First-principles data

r2SCANh gives zirconium nitride fluoride (ZrNF) in P2₁/c, No. 14 a formation energy of -2.88 eV/atom.